Calculated properties

Formula, Symmetry, lab value, Method, Remark, Result
MnScThO5, C2/m, -, "PET-OMat, harmonic, on a structure that the potential relaxed and DFT didn't", -, "ω_upper/ω_lower of the lowest phonon gap (MLIP, 1 if none) 1; MLIP zero-point energy E_ZPE 61.4 meV/atom; vibrational entropy at 298 K from a machine-learning potential 158.4 J/(mol K)"
β-SrBr2, Fm-3m, SrBr2 (P4/n): heat capacity = 75.3 J/(mol K) (298 K), "r2SCAN, harmonic, at constant volume", -, r2SCAN harmonic phonon heat capacity at 298 K 73.5 J/(mol K)
NiRhTeO6, P4_2nm, -, "r2SCAN+U, harmonic", -, r2SCAN+U top-to-bottom frequency ratio of the first phonon gap (1 if gapless) 1.22; vibrational zero-point energy at the r2SCAN+U level 73.6 meV/atom; vibrational entropy at 298 K (r2SCAN+U) 144.9 J/(mol K)
rock-salt BaO, Fm-3m, "linear thermal expansion coefficient = 12.8 10⁻⁶/K, Grüneisen parameter = 1.555 (rock salt, 280 K), heat capacity = 47 J/(mol K) (298 K), standard entropy = 70.45 J/(mol K) (298 K)", DFT-LDA, -, average linear CTE at 300 K 12.62 10⁻⁶/K; Grüneisen coefficient at a temperature of 300 K 1.710; heat capacity Cp at 300 K 47.68 J/(mol K); entropy at 298.15 K 70.18 J/(mol K)
IrRhZnSn, F-43m, -, PBEsol+DMFT, -, linear specific heat coefficient γ 5.832 mJ/(mol K²)
NiPS, P2_13, -, DFT (r2SCAN), -, energy above the convex hull 32 meV/atom; cohesive energy 4.09 eV atom⁻¹; D(EF) 0.53 per eV per atom; unenhanced Sommerfeld coefficient γ 3.75 mJ/(mol K²); D_calc 4.75 g/cm^3
InAl2SbAs2, P3m1, -, DFT (r2SCAN), -, wavenumber of the lowest-lying optical phonon at the Brillouin zone centre (negative if imaginary) 48.55 cm⁻¹; average linear CTE at 300 K 4.761 10⁻⁶/K; linear thermal expansivity normal to the c-axis at 300 K 4.850 10⁻⁶/K; c-axis coefficient of thermal expansion (CTE) at 300 K 4.585 10⁻⁶/K; Grüneisen coefficient at a temperature of 300 K 0.624; heat capacity Cp at 300 K 137.58 J/(mol K)
Ta3Mn4Al, P4/mmm, -, DFT (r2SCAN), -, energy above the convex hull 68 meV/atom; cohesive energy 5.17 eV atom⁻¹; D(EF) 0.33 per eV per atom; unenhanced Sommerfeld coefficient γ 6.32 mJ/(mol K²); D_calc 11.24 g/cm^3; formation energy per atom including spin-orbit coupling -0.133 eV atom⁻¹
Y2Pd2PBiO2, P4mm, -, PBEsol+DMFT, -, linear specific heat coefficient γ 16.472 mJ/(mol K²)
GaAl3P3As, Pm, -, DFT (PBEsol), -, wavenumber of the lowest-lying optical phonon at the Brillouin zone centre (negative if imaginary) 77.17 cm⁻¹; average linear CTE at 300 K 3.907 10⁻⁶/K; Grüneisen coefficient at a temperature of 300 K 0.573; heat capacity Cp at 300 K 170.88 J/(mol K); entropy at 298.15 K 190.88 J/(mol K)
Sc3In2N5, I4/mmm, -, PET-OMAD-S (machine-learned potential), -, wavenumber of the lowest-lying optical phonon at the Brillouin zone centre (negative if imaginary) 94.80 cm⁻¹; average linear CTE at 300 K 10.28 10⁻⁶/K; Grüneisen coefficient at a temperature of 300 K 2.025; heat capacity Cp at 300 K 204.9 J/(mol K); entropy at 298.15 K 202.7 J/(mol K)
half-Heusler HfCoBi, F-43m, -, DFT (r2SCAN), -, vib. entropy (50 K) 11.4 J/(mol K); vib. entropy (100 K) 37.5 J/(mol K); vib. entropy (200 K) 79.2 J/(mol K); vib. entropy (298 K) 106.8 J/(mol K); vib. entropy (600 K) 157.8 J/(mol K); vib. entropy (1000 K) 195.6 J/(mol K)
Mg2Si2AsP3, C2, -, DFT (r2SCAN), -, CV at 50 K 29.6 J/(mol K); CV at 100 K 77.6 J/(mol K); CV at 200 K 141.6 J/(mol K); CV at 298 K 168.0 J/(mol K); CV at 600 K 191.2 J/(mol K); CV at 1000 K 196.0 J/(mol K)
VFe2Ni, P4/mmm, -, DFT (r2SCAN), -, energy above the convex hull 55 meV/atom; cohesive energy 4.76 eV atom⁻¹; D(EF) 0.51 per eV per atom; unenhanced Sommerfeld coefficient γ 4.80 mJ/(mol K²); D_calc 7.91 g/cm^3
RuPd3P5, Pc, -, "PET-MAD, harmonic, on a structure that the potential relaxed and DFT didn't", -, "ω_upper/ω_lower of the lowest phonon gap (MLIP, 1 if none) 1; MLIP zero-point energy E_ZPE 44.4 meV/atom; vibrational entropy at 298 K from a machine-learning potential 243.9 J/(mol K)"
La5Al3, I4/mcm, -, DFT (r2SCAN), -, energy above the convex hull 43 meV/atom; cohesive energy 4.12 eV atom⁻¹; D(EF) 0.97 per eV per atom; unenhanced Sommerfeld coefficient γ 18.32 mJ/(mol K²); D_calc 5.29 g/cm^3
La2YO3, P-3m1, -, DFT (r2SCAN), -, energy above the convex hull 65 meV/atom; cohesive energy 6.50 eV atom⁻¹; D(EF) 0.48 per eV per atom; unenhanced Sommerfeld coefficient γ 6.84 mJ/(mol K²); D_calc 7.19 g/cm^3
ScRh2Pt2In3, Cm, -, PBEsol+DMFT, "doubtful: the cells may differ in a second way, such as a distortion that only some of them made, so their differences needn't come from the stated change", linear specific heat coefficient γ 6.648 mJ/(mol K²)
ZrIrSi, Pnma, -, DFT (r2SCAN), -, energy above the convex hull 0.0 meV/atom; cohesive energy 7.03 eV atom⁻¹; D(EF) 0.56 per eV per atom; unenhanced Sommerfeld coefficient γ 3.99 mJ/(mol K²); D_calc 10.75 g/cm^3; formation energy per atom including spin-orbit coupling -1.195 eV atom⁻¹
Mg2PdCu2, R-3m, -, DFT (r2SCAN), -, energy above the convex hull 105 meV/atom; cohesive energy 3.32 eV atom⁻¹; D(EF) 0.26 per eV per atom; unenhanced Sommerfeld coefficient γ 3.10 mJ/(mol K²); D_calc 6.38 g/cm^3
Ru2Co3Rh, Pmm2, -, PBEsol+DMFT, -, linear specific heat coefficient γ 48.180 mJ/(mol K²)
NbSn2S2Se4, P3m1, -, PBEsol+DMFT, -, linear specific heat coefficient γ 12.429 mJ/(mol K²)
La5Zn2Sb, I4/mcm, -, DFT (r2SCAN), -, energy above the convex hull 26 meV/atom; cohesive energy 3.70 eV atom⁻¹; D(EF) 0.79 per eV per atom; unenhanced Sommerfeld coefficient γ 14.96 mJ/(mol K²); D_calc 6.38 g/cm^3; formation energy per atom including spin-orbit coupling -0.553 eV atom⁻¹
Zr3NbN4, R-3m, -, DFT (r2SCAN), -, energy above the convex hull 67 meV/atom; cohesive energy 7.06 eV atom⁻¹; D(EF) 0.35 per eV per atom; unenhanced Sommerfeld coefficient γ 6.56 mJ/(mol K²); D_calc 7.50 g/cm^3